First-principles data

According to DFT (LDA), MoSnS2Te2 (P-3m1, trigonal) (using the ZrSnS2Te2 cell parameters) has a magnetization M of 0.3 μB/atom.
According to DFT-r2SCAN, ZrTi5Sn3 (P63/mcm) has a magnetization M of 0.0 μB/atom.
At the DFT-r2SCAN level, Zr4Fe5Al intermetallic (P4/mmm, tetragonal) shows a magnetization M of 0.3 μB/atom.
At the DFT-r2SCAN level, chromium mononitride (Cmcm, orthorhombic) shows a magnetization M of 0.0 μB/atom.
According to DFT-PBEsol, cobalt titanium oxide (Co2Ti3O8) (C2/m, monoclinic) has a magnetization M of 0.5 μB/atom.
At the DFT-r2SCAN level, Zr18Mo8B3 (C2/m) shows a magnetization M of 0.0 μB/atom.
At the r2SCAN+rVV10 level, yttrium arsenide (Y3As2) (Pnma, orthorhombic) shows a magnetization M of 0.0 μB/atom.
According to DFT-r2SCAN, ZrV6P4 (P-6m2) has a magnetization M of 0.2 μB/atom.
At the DFT-r2SCAN level, K4ScPu3O12 (Im-3m) shows a magnetization M of 0.3 μB/atom.
According to r2SCAN+U, lithium vanadium oxide (Li5VO4) (P-1, triclinic) has a magnetization M of 0.0 μB/atom.
According to rev-vdW-DF2, barium ruthenium tantalum oxide (Ba2RuTaO6) (Fm-3m, cubic) has a magnetization M of 0.1 μB/atom.
At the HSE06+D3 level, cubic indium(III) arsenide (F-43m, cubic) shows a magnetization M of 0.0 μB/atom.
According to DFT-r2SCAN, Mo11Cr5 intermetallic (Pm, monoclinic) has a magnetization M of 0.0 μB/atom.
According to DFT-r2SCAN, Ni3AgCu4 intermetallic (P2/m, monoclinic) has a magnetization M of 0.1 μB/atom.
At the DFT-r2SCAN level, La6NbO12 (R-3) shows a magnetization M of 0.1 μB/atom.
At the DFT-r2SCAN level, Pb9Cu4Se9S2 (C2/m) shows a magnetization M of 0.0 μB/atom.
According to vdW-DF2, Cu12Sb4S13 (I-43m) has a magnetization M of 0.1 μB/atom.
At the HISS level, alpha-oxygen (under 4.5 GPa) shows a magnetization M of 1.0 μB/atom.
At the r2SCAN+rVV10 level, Ti3Mn (Fm-3m) shows a magnetization M of 0.3 μB/atom.
At the DFT-HSE06 level, MnAu2Ga intermetallic (Fm-3m, cubic) (using the MnCu2Ga cell parameters) shows a magnetization M of 1.0 μB/atom.
At the DFT-r2SCAN level, conichalcite calcium copper arsenate hydroxide shows a magnetization M of 0.0 μB/atom.
According to DFT-r2SCAN, cesium bismuth plutonium oxide (Cs2BiPuO6) (Fm-3m, cubic) has a magnetization M of 0.0 μB/atom.
At the r2SCAN+rVV10 level, CrBi3As (P4/nmm) shows a magnetization M of 0.0 μB/atom.
At the r2SCAN+rVV10 level, sodium plutonium telluride (Na2PuTe3) (C2/m, monoclinic) shows a magnetization M of 0.0 μB/atom.
According to r2SCAN+rVV10, ilmenite-type CoVO3 (R-3, rhombohedral) has a magnetization M of 0.8 μB/atom.
When PrNi4B (P6/mmm) is measured, the saturation moment per atom is 0.3 μB. At the DFT-r2SCAN level, praseodymium nickel boride (PrNi4B) (P6/mmm, hexagonal) (remark: 4f moments left out) shows a magnetization M of 0.0 μB/atom.
According to r2SCAN+U, Li2Mn3RhO8 (C2/m) has a magnetization M of 0.7 μB/atom.
At the DFT-r2SCAN level, MnNi2Al4 (R-3m) shows a magnetization M of 0.0 μB/atom.
At the r2SCAN+U+rVV10 level, alpha-chromium(IV) fluoride (P4_2/mnm, tetragonal) shows a magnetization M of 0.0 μB/atom.
At the DFT-r2SCAN level, silver zinc aluminum oxide (AgZn2AlO4) (I-42m, tetragonal) shows a magnetization M of 0.0 μB/atom.
According to r2SCAN+rVV10, Li4CaLaSbTe2Se (P3m1, trigonal) has a magnetization M of 0.0 μB/atom.
At the DFT-r2SCAN level, uranium technetium silicide (U4Tc7Si6) (Im-3m, cubic) shows a magnetization M of 0.2 μB/atom.